DFT results

tetragonal ZnCu₂Ni₉ (space group P4/mmm) by r²SCAN → quadrupole coupling size (Zn) 0.343 MHz, highest NQR line (Zn) 0.103 MHz
orthorhombic AlGaCa₂ (space group Cmcm) by r²SCAN → quadrupole coupling size (Ga) 22.0 MHz, highest NQR line (Ga) 11.4 MHz, field gradient Vzz (Al) -0.81 ×10²¹ V/m², field gradient's asymmetry (Al) 0.74, quadrupole coupling size (Al) 2.88 MHz, highest NQR line (Al) 0.796 MHz
Ti3Zn (space group Pm-3m) by r²SCAN → quadrupole coupling size (Zn) 0.701 MHz, highest NQR line (Zn) 0.210 MHz
orthorhombic Al₃Ni₂Sr (space group Cmcm) by r²SCAN → quadrupole coupling size (Ni) 8.32 MHz, highest NQR line (Ni) 4.50 MHz
tetragonal Al₂Au₂PdNiTi₂ (space group P-4m2) by r²SCAN → quadrupole coupling size (Ni) 0.841 MHz, highest NQR line (Ni) 0.420 MHz, field gradient Vzz (Pd) 0.65 ×10²¹ V/m², field gradient's asymmetry (Pd) 0.00, quadrupole coupling size (Pd) 10.4 MHz, highest NQR line (Pd) 3.12 MHz
tetragonal RhRu₂ZrB (space group P4/mmm) by r²SCAN → quadrupole coupling size (B) 0.125 MHz, highest NQR line (B) 0.062 MHz
monoclinic Pt₆Co₂V (space group C2/m) by r²SCAN → quadrupole coupling size (Co) 23.3 MHz, highest NQR line (Co) 4.85 MHz
monoclinic EuK₂GeSe₅ (space group P2₁/c) by r2SCAN+rVV10 → quadrupole coupling size (Ge) 14.6 MHz, highest NQR line (Ge) 2.32 MHz
rhombohedral Al₁₅Mg₂Ca₂ (space group R-3m) by r²SCAN → quadrupole coupling size (Mg) 0.943 MHz, highest NQR line (Mg) 0.283 MHz
tetragonal RhNiCaAs₂ (space group I-4m2) by r²SCAN → quadrupole coupling size (As) 94.5 MHz, highest NQR line (As) 47.3 MHz
CuNbF6 (space group R-3) by r²SCAN → quadrupole coupling size (Nb) 1.64 MHz, highest NQR line (Nb) 0.273 MHz, field gradient Vzz (F) 5.85 ×10²¹ V/m², field gradient's asymmetry (F) 0.26
orthorhombic Sn₆NiLu₂ (space group Cmmm) by r²SCAN → quadrupole coupling size (Ni) 8.27 MHz, highest NQR line (Ni) 4.13 MHz
CaHf(PO4)2 (space group Pnma) by r²SCAN → quadrupole coupling size (Hf) 1216 MHz, highest NQR line (Hf) 248 MHz
tetragonal MnZn₂AgS₄ (space group I-42m) by r²SCAN → quadrupole coupling size (S) 1.91 MHz, highest NQR line (S) 0.960 MHz
C3H9IN6O (space group P-1) by r2SCAN+rVV10 → quadrupole coupling size (I) 102 MHz, highest NQR line (I) 28.7 MHz
C15H11BrO3S (space group P-1) by r2SCAN+rVV10 → quadrupole coupling size (Br) 610 MHz, highest NQR line (Br) 306 MHz
tetragonal AlHgCs₂Br₅ (space group I4mm) by r2SCAN+rVV10 → quadrupole coupling size (Al) 3.39 MHz, highest NQR line (Al) 1.02 MHz
Zr2CoPdCu2In2 (space group P-4m2) by r²SCAN → quadrupole coupling size (Co) 2.76 MHz, highest NQR line (Co) 0.576 MHz, field gradient Vzz (Pd) -0.72 ×10²¹ V/m², field gradient's asymmetry (Pd) 0.79, quadrupole coupling size (Pd) 11.5 MHz, highest NQR line (Pd) 3.15 MHz
monoclinic GaPdSc₄ (space group Cm) by r²SCAN → quadrupole coupling size (Ga) 34.6 MHz, highest NQR line (Ga) 18.7 MHz
monoclinic Al₂GaScS₆ (space group C2/c) by r²SCAN → quadrupole coupling size (Ga) 32.1 MHz, highest NQR line (Ga) 16.2 MHz, field gradient Vzz (Al) -0.71 ×10²¹ V/m², field gradient's asymmetry (Al) 0.74, quadrupole coupling size (Al) 2.50 MHz, highest NQR line (Al) 0.691 MHz
tetragonal Zn₄PdLa₂Si₃ (space group P-4m2) by r²SCAN → quadrupole coupling size (Pd) 59.8 MHz, highest NQR line (Pd) 17.9 MHz
tetragonal Pt₉PdSb₂ (space group P4/mmm) by r²SCAN → quadrupole coupling size (Sb) 19.5 MHz, highest NQR line (Sb) 5.86 MHz
NbPdGa (space group P63/mmc) by r²SCAN → quadrupole coupling size (Pd) 29.5 MHz, highest NQR line (Pd) 8.86 MHz, field gradient Vzz (Ga) 5.73 ×10²¹ V/m², field gradient's asymmetry (Ga) 0.00, quadrupole coupling size (Ga) 23.7 MHz, highest NQR line (Ga) 11.9 MHz
monoclinic Au₂SbS₂ (space group C2/m) by r2SCAN+rVV10 → quadrupole coupling size (S) 12.3 MHz, highest NQR line (S) 6.66 MHz